Calculated properties

MACE-MPA-0+D3(BJ) (machine-learned potential) predicts that rhombohedral Na2TaNbO6 [R-3, #148] has a volume of the conventional unit cell (hexagonal axes) of 361.4 Å³ and a number of formula units Z of 3.
CHGNet 0.3.0 (machine-learned potential) predicts that rhombohedral NiCu3 [R-3m, #166] has a volume of the unit cell (hexagonal axes) of 138.2 Å³, a number of formula units Z of 3 and a volume per atom of 11.52 Å³.